First-principles data

We ran r²SCAN on Y3CuGa2Al3 (P-62m) and found that its distance to the convex hull is 0.0 meV atom⁻¹, its cohesive energy of the solid is 4.30 eV per atom, its density of states at the Fermi level is 0.47 per eV per atom, its γ_bare is 9.99 mJ/(mol K²) and its theoretical density is 5.14 g/cm3.
We ran r²SCAN+U on Sr8Mn3RuO16 (I4/mmm) and found that its distance to the convex hull is 2 meV atom⁻¹, its density of states at the Fermi level is 0.04 per eV per atom, its γ_bare is 2.5 mJ/(mol K²) and its theoretical density is 5.47 g/cm3.
We ran r²SCAN on CoSn-type iron monostannide (FeSn) and found that its distance to the convex hull is 69 meV atom⁻¹, its cohesive energy of the solid is 3.89 eV per atom, its density of states at the Fermi level is 0.45 per eV per atom, its γ_bare is 2.10 mJ/(mol K²), its theoretical density is 7.89 g/cm3 and its E_form (SOC) is 0.070 eV per atom.
We ran r²SCAN on Sc6RhAg (I4/mmm) and found that its distance to the convex hull is 82 meV atom⁻¹, its cohesive energy of the solid is 4.34 eV per atom, its density of states at the Fermi level is 0.59 per eV per atom, its γ_bare is 11.12 mJ/(mol K²) and its theoretical density is 4.60 g/cm3.
We ran r²SCAN on Y2AuIn (P4/mmm) and found that its distance to the convex hull is 27 meV atom⁻¹, its cohesive energy of the solid is 4.28 eV per atom, its density of states at the Fermi level is 0.57 per eV per atom, its γ_bare is 5.36 mJ/(mol K²), its theoretical density is 8.17 g/cm3 and its E_form (SOC) is -0.783 eV per atom.
We ran r²SCAN+U on YbPu(BO3)2 (R-3) and found that its distance to the convex hull is 20 meV atom⁻¹, its density of states at the Fermi level is 0.79 per eV per atom, its γ_bare is 18.5 mJ/(mol K²), its theoretical density is 7.22 g/cm3 and its electronic density of states N(EF) with SO coupling is 0.86 per eV per atom.
When SrPd4Si2 (P4_2/mnm) is calculated with r²SCAN, the distance to the convex hull is 45 meV atom⁻¹, the cohesive energy of the solid is 4.64 eV per atom, the density of states at the Fermi level is 0.52 per eV per atom, the γ_bare is 8.54 mJ/(mol K²) and the theoretical density is 7.96 g/cm3.
When Ti5Zn2In (I4/mmm) is calculated with r²SCAN, the distance to the convex hull is 15 meV atom⁻¹, the cohesive energy of the solid is 3.81 eV per atom, the density of states at the Fermi level is 0.57 per eV per atom, the γ_bare is 10.72 mJ/(mol K²) and the theoretical density is 5.98 g/cm3.
When ordered Ta0.5Nb0.5 (P2_1/m) is calculated with r²SCAN, the distance to the convex hull is 3 meV atom⁻¹, the cohesive energy of the solid is 7.20 eV per atom, the density of states at the Fermi level is 1.30 per eV per atom, the γ_bare is 3.06 mJ/(mol K²), the theoretical density is 12.6 g/cm3 and the E_form (SOC) is -0.006 eV per atom. Experimentally, Ta0.5Nb0.5 (alloy, Im-3m) has a Sommerfeld coefficient of 6.3 mJ/(mol K²).
We ran r²SCAN on Pb2YUO8 (Cmmm) and found that its distance to the convex hull is 94 meV atom⁻¹, its cohesive energy of the solid is 5.50 eV per atom, its density of states at the Fermi level is 0.18 per eV per atom, its γ_bare is 5.0 mJ/(mol K²), its theoretical density is 8.00 g/cm3 and its E_form (SOC) is -2.314 eV per atom.
When LaSn2Te4 (Cmcm) is calculated with r²SCAN+rVV10, the distance to the convex hull is 93 meV atom⁻¹, the cohesive energy of the solid is 3.80 eV per atom, the density of states at the Fermi level is 0.47 per eV per atom, the γ_bare is 7.77 mJ/(mol K²), the theoretical density is 6.34 g/cm3 and the E_form (SOC) is -0.765 eV per atom.
When Hf4GaP (P4/mcc) is calculated with r²SCAN, the distance to the convex hull is 30 meV atom⁻¹, the cohesive energy of the solid is 6.07 eV per atom, the density of states at the Fermi level is 0.36 per eV per atom, the γ_bare is 5.10 mJ/(mol K²), the theoretical density is 12.16 g/cm3 and the E_form (SOC) is -0.791 eV per atom.
We ran r²SCAN on SrAu6In2Al2 (C2/m) and found that its distance to the convex hull is 51 meV atom⁻¹, its cohesive energy of the solid is 3.57 eV per atom, its density of states at the Fermi level is 0.33 per eV per atom, its γ_bare is 8.5 mJ/(mol K²), its theoretical density is 11.48 g/cm3 and its E_form (SOC) is -0.457 eV per atom.
When Sc3Ir2CuAl3 (P-62m) is calculated with r²SCAN, the distance to the convex hull is 94 meV atom⁻¹, the cohesive energy of the solid is 5.37 eV per atom, the density of states at the Fermi level is 0.66 per eV per atom, the γ_bare is 14.04 mJ/(mol K²), the theoretical density is 7.32 g/cm3 and the E_form (SOC) is -0.804 eV per atom.
We ran r²SCAN on NaCaRh4Ge4 (P4/mmm) and found that its distance to the convex hull is 3 meV atom⁻¹, its cohesive energy of the solid is 4.75 eV per atom, its density of states at the Fermi level is 0.31 per eV per atom, its γ_bare is 7.2 mJ/(mol K²) and its theoretical density is 7.16 g/cm3.
We ran r²SCAN on Rh3SnBi2 (Cmcm) and found that its distance to the convex hull is 8 meV atom⁻¹, its cohesive energy of the solid is 4.32 eV per atom, its density of states at the Fermi level is 0.48 per eV per atom, its γ_bare is 6.78 mJ/(mol K²), its theoretical density is 11.51 g/cm3 and its E_form (SOC) is -0.236 eV per atom.
We ran r²SCAN on UPu3P4 (Pm-3m) and found that its distance to the convex hull is 0.0 meV atom⁻¹, its cohesive energy of the solid is 5.07 eV per atom, its density of states at the Fermi level is 0.82 per eV per atom, its γ_bare is 15.44 mJ/(mol K²), its theoretical density is 9.69 g/cm3 and its E_form (SOC) is -1.491 eV per atom.
We ran r²SCAN+rVV10 on GaGe2Bi (I-42d) and found that its distance to the convex hull is 108 meV atom⁻¹, its cohesive energy of the solid is 3.32 eV per atom, its density of states at the Fermi level is 0.07 per eV per atom, its γ_bare is 0.68 mJ/(mol K²), its theoretical density is 6.49 g/cm3 and its E_form (SOC) is 0.130 eV per atom.
We ran r²SCAN on Mg8RhBi2 (C2/m) and found that its distance to the convex hull is 88 meV atom⁻¹, its cohesive energy of the solid is 2.35 eV per atom, its density of states at the Fermi level is 0.32 per eV per atom, its γ_bare is 8.4 mJ/(mol K²), its theoretical density is 4.73 g/cm3 and its E_form (SOC) is -0.184 eV per atom.
We ran r²SCAN on Sc5As2Se2 (Cmce) and found that its distance to the convex hull is 132 meV atom⁻¹, its cohesive energy of the solid is 4.88 eV per atom, its density of states at the Fermi level is 0.59 per eV per atom, its γ_bare is 12.42 mJ/(mol K²) and its theoretical density is 5.00 g/cm3.
When Mg4IrPd2 (R-3m) is calculated with r²SCAN, the distance to the convex hull is 96 meV atom⁻¹, the cohesive energy of the solid is 3.64 eV per atom, the density of states at the Fermi level is 0.32 per eV per atom, the γ_bare is 5.25 mJ/(mol K²), the theoretical density is 6.87 g/cm3 and the E_form (SOC) is -0.465 eV per atom.
We ran r²SCAN on Sr2AgOsO6 (P-1) and found that its distance to the convex hull is 25 meV atom⁻¹, its cohesive energy of the solid is 5.02 eV per atom, its density of states at the Fermi level is 0.33 per eV per atom, its γ_bare is 7.9 mJ/(mol K²), its theoretical density is 6.87 g/cm3 and its E_form (SOC) is -1.860 eV per atom.
We ran r²SCAN on La2Ni3GaGe4 (P-4m2) and found that its distance to the convex hull is 36 meV atom⁻¹, its cohesive energy of the solid is 4.71 eV per atom, its density of states at the Fermi level is 0.43 per eV per atom, its γ_bare is 10.2 mJ/(mol K²) and its theoretical density is 7.66 g/cm3.
We ran r²SCAN on CeCd3 (Fm-3m) and found that its distance to the convex hull is 0.0 meV atom⁻¹, its cohesive energy of the solid is 2.12 eV per atom, its density of states at the Fermi level is 0.47 per eV per atom, its γ_bare is 4.40 mJ/(mol K²) and its theoretical density is 8.15 g/cm3.